Calculated properties

We ran r²SCAN+U on CuO$_{8}$P$_{2}$Ti in P1, No. 1 and found that its O 2p orbital occupancy per atom is 5.0 and its centre of gravity of the occupied O 2p states with respect to the top of the valence band is -3.57 eV.
When PtRh$_{2}$S$_{4}$ in Fd$\bar{3}$m, No. 227 is calculated with r²SCAN, the Pt 5d orbital occupancy per atom is 8.6, the Pt 5d-band center vs. E$_{F}$ (occupied states) is -3.45 eV, the Rh 4d orbital occupancy per atom is 7.9, the Rh 4d-band center vs. E$_{F}$ (occupied states) is -3.00 eV, the S 3p orbital occupancy per atom is 4.3 and the S 3p-band center vs. E$_{F}$ (occupied states) is -4.58 eV.
We ran r²SCAN+rVV10 on Rb4SnSiTe6 in P1 and found that its Rb 4p orbital occupancy per atom is 6.0, its centre of gravity of the occupied Rb 4p states with respect to the top of the valence band is -10.77 eV, its Sn 5s orbital occupancy per atom is 1.3, its centre of gravity of the occupied Sn 5s states with respect to the top of the valence band is -7.64 eV, its Sn 5p orbital occupancy per atom is 2.3 and its Si 3p orbital occupancy per atom is 2.5.
We ran r²SCAN on BaFeCoAs2 in I-4m2 and found that its As 4s orbital occupancy per atom is 1.7, its As 4s-band center vs. E$_{F}$ (occupied states) is -11.56 eV, its As 4p orbital occupancy per atom is 4.3 and its As 4p-band center vs. E$_{F}$ (occupied states) is -3.61 eV.
When Al$_{10}$Fe$_{2}$Yb in Cmcm, No. 63 is calculated with r²SCAN, the Al 3p orbital occupancy per atom is 2.2 and the Al 3p-band center vs. E$_{F}$ (occupied states) is -4.02 eV.
When Ge$_{4}$Ir$_{3}$La$_{2}$Zn in P$\bar{4}$m2, No. 115 is calculated with r²SCAN, the Zn 3d orbital occupancy per atom is 9.9, the Zn 3d-band center vs. E$_{F}$ (occupied states) is -7.69 eV, the Ge 4s orbital occupancy per atom is 1.4, the Ge 4s-band center vs. E$_{F}$ (occupied states) is -9.18 eV, the Ge 4p orbital occupancy per atom is 2.9 and the Ge 4p-band center vs. E$_{F}$ (occupied states) is -3.60 eV.
When AgAu$_{3}$Ga$_{4}$Sr$_{2}$ in P$\bar{4}$m2, No. 115 is calculated with r²SCAN, the Ag 4d orbital occupancy per atom is 9.8, the Ag 4d-band center vs. E$_{F}$ (occupied states) is -5.26 eV, the Au 5d orbital occupancy per atom is 9.6, the Au 5d-band center vs. E$_{F}$ (occupied states) is -5.09 eV, the Ga 4s orbital occupancy per atom is 1.4 and the Ga 4s-band center vs. E$_{F}$ (occupied states) is -6.29 eV.
When Au$_{5}$Ca$_{4}$Sr in P4/mmm, No. 123 is calculated with r²SCAN, the Au 5d orbital occupancy per atom is 9.9 and the Au 5d-band center vs. E$_{F}$ (occupied states) is -4.72 eV.
When CrIr4Ga3 in P4/mmm is calculated with r²SCAN, the Cr 3d orbital occupancy per atom is 4.9, the Cr 3d-band center vs. E$_{F}$ (occupied states) is -2.42 eV, the Ir 5d orbital occupancy per atom is 8.1, the Ir 5d-band center vs. E$_{F}$ (occupied states) is -3.62 eV, the Ga 4s orbital occupancy per atom is 1.0 and the Ga 4s-band center vs. E$_{F}$ (occupied states) is -8.61 eV.
When TaRuRhIr in Pmmm is calculated with r²SCAN, the Ir 5d orbital occupancy per atom is 7.8 and the Ir 5d-band center vs. E$_{F}$ (occupied states) is -3.34 eV.
When Br$_{3}$ClCs$_{2}$Sr in Immm, No. 71 is calculated with r²SCAN+rVV10, the Cs 5p orbital occupancy per atom is 6.0, the centre of gravity of the occupied Cs 5p states with respect to the top of the valence band is -6.50 eV, the Br 4p orbital occupancy per atom is 5.8, the centre of gravity of the occupied Br 4p states with respect to the top of the valence band is -0.60 eV, the Cl 3p orbital occupancy per atom is 5.8 and the centre of gravity of the occupied Cl 3p states with respect to the top of the valence band is -1.54 eV.
When GaSn$_{3}$Zr$_{5}$ in P6$_{3}$/mcm, No. 193 is calculated with r²SCAN, the Zr 4d orbital occupancy per atom is 3.1, the Zr 4d-band center vs. E$_{F}$ (occupied states) is -1.65 eV, the Ga 4s orbital occupancy per atom is 1.1, the Ga 4s-band center vs. E$_{F}$ (occupied states) is -6.53 eV, the Ga 4p orbital occupancy per atom is 2.2 and the Ga 4p-band center vs. E$_{F}$ (occupied states) is -2.58 eV.
When KCa(CO3)2 in C2/c is calculated with r²SCAN, the K 3p orbital occupancy per atom is 6.0, the K 3p-band center vs. E$_{F}$ (occupied states) is -11.36 eV, the C 2p orbital occupancy per atom is 1.3, the C 2p-band center vs. E$_{F}$ (occupied states) is -5.93 eV, the O 2p orbital occupancy per atom is 4.8 and the O 2p-band center vs. E$_{F}$ (occupied states) is -3.18 eV.
When As$_{4}$MnPd$_{3}$Sr$_{2}$ in P$\bar{4}$m2, No. 115 is calculated with r²SCAN, the As 4p orbital occupancy per atom is 4.0 and the As 4p-band center vs. E$_{F}$ (occupied states) is -3.44 eV.
We ran r²SCAN on Li$_{5}$N$_{3}$Ni$_{3}$ in P$\bar{6}$2m, No. 189 and found that its Ni 3d orbital occupancy per atom is 8.6, its Ni 3d-band center vs. E$_{F}$ (occupied states) is -2.07 eV, its N 2p orbital occupancy per atom is 4.5 and its N 2p-band center vs. E$_{F}$ (occupied states) is -4.38 eV.
We ran r²SCAN+rVV10 on C$_{6}$H$_{15}$Cu$_{6}$NS$_{5}$ in P$\bar{1}$, No. 2 and found that its C 2p orbital occupancy per atom is 3.1, its centre of gravity of the occupied C 2p states with respect to the top of the valence band is -6.06 eV, its S 3p orbital occupancy per atom is 4.4 and its centre of gravity of the occupied S 3p states with respect to the top of the valence band is -4.18 eV.
When KO$_{6}$Te$_{2}$Y in Pnma, No. 62 is calculated with r²SCAN, the Te 5p orbital occupancy per atom is 2.0, the centre of gravity of the occupied Te 5p states with respect to the top of the valence band is -4.07 eV, the O 2p orbital occupancy per atom is 5.0 and the centre of gravity of the occupied O 2p states with respect to the top of the valence band is -2.31 eV.
When PdSr$_{2}$Zn$_{5}$ in Cmcm, No. 63 is calculated with r²SCAN, the Pd 4d orbital occupancy per atom is 9.7, the Pd 4d-band center vs. E$_{F}$ (occupied states) is -2.75 eV, the Zn 3d orbital occupancy per atom is 10 and the Zn 3d-band center vs. E$_{F}$ (occupied states) is -7.41 eV.
We ran r²SCAN on GeSc$_{6}$Zn$_{23}$ in Fm$\bar{3}$m, No. 225 and found that its Ge 4p orbital occupancy per atom is 3.5 and its Ge 4p-band center vs. E$_{F}$ (occupied states) is -2.28 eV.
We ran r²SCAN on CoCu$_{2}$Ni$_{3}$ in P$\bar{3}$m1, No. 164 and found that its Co 3d orbital occupancy per atom is 7.7, its Co 3d-band center vs. E$_{F}$ (occupied states) is -3.10 eV, its Ni 3d orbital occupancy per atom is 8.8, its Ni 3d-band center vs. E$_{F}$ (occupied states) is -2.19 eV, its Cu 3d orbital occupancy per atom is 9.8 and its Cu 3d-band center vs. E$_{F}$ (occupied states) is -3.09 eV.
We ran r²SCAN on BaGa$_{4}$Ni$_{6}$ in P$\bar{6}$m2, No. 187 and found that its Ga 4p orbital occupancy per atom is 2.5 and its Ga 4p-band center vs. E$_{F}$ (occupied states) is -3.50 eV.
We ran r²SCAN+rVV10 on BaRhSb in P2$_{1}$/c, No. 14 and found that its Sb 5p orbital occupancy per atom is 3.9 and its Sb 5p-band center vs. E$_{F}$ (occupied states) is -2.96 eV.
When Mn$_{3}$O$_{6}$W in R3, No. 146 is calculated with r²SCAN+U, the Mn 3d orbital occupancy per atom is 5.2, the centre of gravity of the occupied Mn 3d states with respect to the top of the valence band is -2.38 eV, the W 5d orbital occupancy per atom is 3.0, the centre of gravity of the occupied W 5d states with respect to the top of the valence band is -5.64 eV, the O 2p orbital occupancy per atom is 5.1 and the centre of gravity of the occupied O 2p states with respect to the top of the valence band is -3.90 eV.
When Sc2Ti2Sn2N in I4/mmm is calculated with r²SCAN, the Sc 3d orbital occupancy per atom is 1.8, the Sc 3d-band center vs. E$_{F}$ (occupied states) is -2.12 eV, the Ti 3d orbital occupancy per atom is 2.8, the Ti 3d-band center vs. E$_{F}$ (occupied states) is -2.17 eV, the Sn 5s orbital occupancy per atom is 1.4 and the Sn 5s-band center vs. E$_{F}$ (occupied states) is -8.04 eV.